Computed values

[r²SCAN+rVV10 with HSE06 band edges] 1T-SnS2, S interstitial (remark: further charges may be stable): ZPL energy for hole capture by the +1 charge state = 1.34 eV, relaxation energy E_rel (hole capture, initial charge +1) = 1.14 eV, mean phonon energy of the q → q + 1 hole-capture transition with q = +1 = 11 meV, lower-bound estimate of the Huang–Rhys parameter S for hole trapping in charge state +1 = 104.8, classical activation barrier to radiationless hole capture at a centre of charge +1 = 0.01 eV